Simulation summary

r²SCAN+rVV10 with HSE06 band edges predicts that BaSnO3(110) covered by Cu2CdSiTe4(110), fit 3 has a valence band lineup (Cu2CdSiTe4 measured from BaSnO3) of 2.77 eV and a conduction band lineup (Cu2CdSiTe4 measured from BaSnO3) of 1.33 eV.

r²SCAN+rVV10 with HSE06 band edges predicts that LaVO4(010) covered by hexagonal CdSe(10-10), fit 3 has a valence band lineup (CdSe measured from LaVO4) of 2.55 eV and a conduction band lineup (CdSe measured from LaVO4) of -1.11 eV.

r²SCAN+rVV10 with HSE06 band edges gives ScVO4(100) covered by BaF2(110) a valence band lineup (BaF2 measured from ScVO4) of -1.71 eV and a conduction band lineup (BaF2 measured from ScVO4) of 2.99 eV.

r²SCAN+rVV10 with HSE06 band edges predicts that I-42d CuBSe2(101) on Pm-3m SrTiO3(100) has a valence band lineup (CuBSe2 measured from SrTiO3) of 2.37 eV and a conduction band lineup (CuBSe2 measured from SrTiO3) of 1.38 eV.

r²SCAN+rVV10 with HSE06 band edges predicts that InP(111)B covered by MgI2(0001) has a valence band lineup (MgI2 measured from InP) of -2.13 eV and a conduction band lineup (MgI2 measured from InP) of 0.629 eV.

r²SCAN+rVV10 with HSE06 band edges predicts that I4/mmm Sm2O2Te(102) on P-3m1 Ge2As2Te5(0001) (remark: 4f levels left out) has a valence band lineup (Sm2O2Te measured from Ge2As2Te5) of 0.26 eV and a conduction band lineup (Sm2O2Te measured from Ge2As2Te5) of 1.84 eV.

r²SCAN+rVV10 with HSE06 band edges predicts that SrH2(100) covered by Cu2ZnGeS4(001) has a valence band lineup (Cu2ZnGeS4 measured from SrH2) of 1.09 eV and a conduction band lineup (Cu2ZnGeS4 measured from SrH2) of -1.45 eV.

r²SCAN+rVV10 with HSE06 band edges gives ScAlO3(100) covered by cubic CdS(110) a valence band lineup (CdS measured from ScAlO3) of 2.00 eV and a conduction band lineup (CdS measured from ScAlO3) of -2.43 eV.

r²SCAN+rVV10 with dielectric-dependent hybrid r²SCAN band edges gives CuGaSe2(110) covered by ZnGeAs2(110) (remark: not checked against measurements) a valence band lineup (ZnGeAs2 measured from CuGaSe2) of 0.35 eV and a conduction band lineup (ZnGeAs2 measured from CuGaSe2) of 0.01 eV.

r²SCAN+rVV10 with HSE06 band edges predicts that GaAs(110) covered by Lu2Sn2O7(110) has a valence band lineup (Lu2Sn2O7 measured from GaAs) of -2.54 eV and a conduction band lineup (Lu2Sn2O7 measured from GaAs) of 0.601 eV.

r²SCAN+rVV10 with HSE06 band edges gives SrGa2Te4(010) covered by SrZnO2(001) a valence band lineup (SrZnO2 measured from SrGa2Te4) of -1.75 eV and a conduction band lineup (SrZnO2 measured from SrGa2Te4) of 1.26 eV.

r²SCAN+rVV10 with HSE06 band edges gives BaTiF6(10-10) covered by Zr3GeO8(001) a valence band lineup (Zr3GeO8 measured from BaTiF6) of 2.09 eV and a conduction band lineup (Zr3GeO8 measured from BaTiF6) of 1.17 eV.

r²SCAN+rVV10 with HSE06 band edges predicts that Pnma Sb2Se3(100) on Pna21 CdP2(100) has a valence band lineup (Sb2Se3 measured from CdP2) of -0.51 eV and a conduction band lineup (Sb2Se3 measured from CdP2) of -1.29 eV.

r²SCAN+rVV10 with HSE06 band edges gives FeF2(001) covered by CdAs2O6(10-12) a valence band lineup (CdAs2O6 measured from FeF2) of -2.90 eV and a conduction band lineup (CdAs2O6 measured from FeF2) of -2.39 eV.

r²SCAN+rVV10 with HSE06 band edges predicts that P-3m1 Ge2Sb2Te5(0001) on F-43m CdS(111)A has a valence band lineup (Ge2Sb2Te5 measured from CdS) of 0.894 eV and a conduction band lineup (Ge2Sb2Te5 measured from CdS) of -0.883 eV.

r²SCAN+rVV10 with HSE06 band edges predicts that Pmc21 AlGaN2(010) [wurtzite (10-10)] on R-3c TeO3(01-12), fit 2 has a valence band lineup (AlGaN2 measured from TeO3) of 0.980 eV and a conduction band lineup (AlGaN2 measured from TeO3) of 2.22 eV.

hybrid DFT (HSE06) gives ZnSnAs2(110) covered by InGaP2(112) [zincblende (110)], fit 3 (remark: not checked against measurements) a valence band lineup (InGaP2 measured from ZnSnAs2) of -0.50 eV and a conduction band lineup (InGaP2 measured from ZnSnAs2) of 0.63 eV.

r²SCAN+rVV10 with HSE06 band edges gives PbTi3O7(100) covered by Te(10-10) a valence band lineup (Te measured from PbTi3O7) of 1.10 eV and a conduction band lineup (Te measured from PbTi3O7) of -1.77 eV.

r²SCAN+rVV10 with HSE06 band edges predicts that Si(100) covered by BaI2(100) has a valence band lineup (BaI2 measured from Si) of -2.03 eV and a conduction band lineup (BaI2 measured from Si) of 0.755 eV.

r²SCAN+rVV10 with dielectric-dependent hybrid r²SCAN band edges gives CuBr(110) covered by CdSiAs2(110) (remark: this method missed its lab check) a valence band lineup (CdSiAs2 measured from CuBr) of 0.61 eV and a conduction band lineup (CdSiAs2 measured from CuBr) of -0.52 eV.

r²SCAN+rVV10 with HSE06 band edges predicts that YNbO4(010) covered by La2SiO5(100) has a valence band lineup (La2SiO5 measured from YNbO4) of 0.79 eV and a conduction band lineup (La2SiO5 measured from YNbO4) of 1.85 eV.

r²SCAN+rVV10 with HSE06 band edges gives rhombohedral Ga2O3(0001) covered by GeS(100) a valence band lineup (GeS measured from Ga2O3) of 2.58 eV and a conduction band lineup (GeS measured from Ga2O3) of -0.36 eV.

r²SCAN+rVV10 with HSE06 band edges predicts that P21/c Ca3WO6(10-1) on I-42d CuInSe2(110) has a valence band lineup (Ca3WO6 measured from CuInSe2) of -2.56 eV and a conduction band lineup (Ca3WO6 measured from CuInSe2) of 1.32 eV.

r²SCAN+rVV10 with HSE06 band edges gives K2Se(110) covered by CaTiO3(001) a valence band lineup (CaTiO3 measured from K2Se) of -1.63 eV and a conduction band lineup (CaTiO3 measured from K2Se) of -0.664 eV.

r²SCAN+rVV10 with HSE06 band edges predicts that BP(111)B covered by CaF2(111) has a valence band lineup (CaF2 measured from BP) of -4.69 eV and a conduction band lineup (CaF2 measured from BP) of 2.85 eV.

r²SCAN+rVV10 with HSE06 band edges gives Na2PtO2(001) covered by ε-GaSe(0001), fit 3 a valence band lineup (GaSe measured from Na2PtO2) of -0.549 eV and a conduction band lineup (GaSe measured from Na2PtO2) of -1.96 eV.

r²SCAN+rVV10 with HSE06 band edges gives P4mm BaTiO3(100) on Im-3 IrP3(100) a valence band lineup (BaTiO3 measured from IrP3) of -2.51 eV and a conduction band lineup (BaTiO3 measured from IrP3) of 0.08 eV.

r²SCAN+rVV10 with HSE06 band edges gives R-3m CdCN2(11-20) on Fd-3m Ge(110) a valence band lineup (CdCN2 measured from Ge) of -2.03 eV and a conduction band lineup (CdCN2 measured from Ge) of 0.892 eV.

r²SCAN+rVV10 with HSE06 band edges predicts that P21/c HfO2(11-1) on C2/c Y2SiO5(10-1) has a valence band lineup (HfO2 measured from Y2SiO5) of 0.46 eV and a conduction band lineup (HfO2 measured from Y2SiO5) of -0.43 eV.

r²SCAN+rVV10 with HSE06 band edges predicts that WSe2(0001) covered by Ba3V2O8(0001) has a valence band lineup (Ba3V2O8 measured from WSe2) of -0.738 eV and a conduction band lineup (Ba3V2O8 measured from WSe2) of 3.19 eV.

r²SCAN+rVV10 gives CdSnP2(110) covered by GaAs(110) (remark: not checked against measurements) a valence band lineup (GaAs measured from CdSnP2) of 0.29 eV and a conduction band lineup (GaAs measured from CdSnP2) of 0.38 eV.

r²SCAN+rVV10 with HSE06 band edges predicts that AlInAs2(100) [zincblende (110)] covered by monoclinic HfO2(111) has a valence band lineup (HfO2 measured from AlInAs2) of -3.61 eV and a conduction band lineup (HfO2 measured from AlInAs2) of 0.657 eV.